First-principles data

| compound | symmetry | case | functional | remark | result |
|---|---|---|---|---|---|
| Ta4Nb2Mo | P-1 | - | r2SCAN | - | mean Bader charge (Ta) 0.04 e; mean Bader charge (Nb) 0.19 e; mean Bader charge (Mo) -0.52 e |
| PbIn2Br2Cl2 | C2/m | - | r²SCAN+rVV10 | - | energy above hull 68 meV/atom; cohesive energy 2.98 eV/atom; density 4.83 g/cm³; formation energy with spin-orbit coupling -0.937 eV/atom |
| NiCo5S8 | F-43m | - | r2SCAN | - | vibrational free energy (50 K) 49 meV/atom; vibrational free energy (100 K) 48 meV/atom; vibrational free energy (200 K) 38 meV/atom; vibrational free energy (298 K) 19 meV/atom; vibrational free energy (600 K) -79 meV/atom; vibrational free energy (1000 K) -267 meV/atom |
| KNb3O8 | Cmcm | potassium-site barium, in the growth that favours it most | r²SCAN with HSE06 band edges | further charges may be stable | formation energy with Fermi level at valence band top (charge +1) -3.62 eV |
| HfZrO4 | Pc | La on Hf's site next to Ti on Hf's site, an ordered alloy | r2SCAN | the host may rearrange around La_Hf–Ti_Hf(+1) | transition level above valence band (+1/0) 0.01 eV |
| Y3Sc2GaN6 | P4/mmm | - | HLE17 | - | hole mass (harmonic mean over directions) 0.381 m_e |
| P4/nmm LaOBr(001) on Im-3m W(100) | - | - | r²SCAN+rVV10 | this method missed its lab check | electronic permittivity of the film along the normal 4.27 |
| WPd4 | I4/m | - | r2SCAN | - | resistivity at 300 K of a square wire 8 nm wide in r2SCAN 35.5 μΩ cm |
| FeAuO3 | C2/m | - | r²SCAN+U | - | bulk over shear modulus 3.69; longitudinal sound speed 4.69 km/s; transverse sound speed 2.09 km/s; mean sound speed 2.36 km/s; Debye temperature 303 K; minimum lattice thermal conductivity 0.92 W/(m K) |
| Rh2NiSe6 | C2/m | - | AM05 | - | calculated band gap 0.0 eV |
| Sr2CuGaO3S | P4/nmm | (001)-oriented surface, terminated by O over Sr, from the bulk band edges | r2SCAN | - | surface electron affinity 1.6 eV |
| CuInGeSe4 | I-4 | Nd on In's site | r²SCAN+rVV10 with HSE06 band edges | - | emission width at 300 K (hole capture at charge -2) 0.33 eV |